Computed values

compound; space group; functional; remark; energy of formation [eV/atom]
BaGePdSi2; I4mm, No. 107; rSCAN; -; -0.50
OOsRe3; P-3m1, No. 164; r2SCAN; -; -0.53
GeIn4O14Si3; R-3m, No. 166; r2SCAN; -; -2.30
Hf2Ni2Sn; Cmmm; r2SCAN; -; -0.53
Mg4PbSi; P4/mmm, No. 123; r2SCAN; -; -0.16
CdKNaSn; F-43m, No. 216; HSE06; doubtful: it includes the strain energy of another functional's geometry; -0.14
AlAu2In3; P-4m2, No. 115; r2SCAN; -; -0.30
AgScSnTe3; P21/m; r2SCAN+rVV10; -; -0.67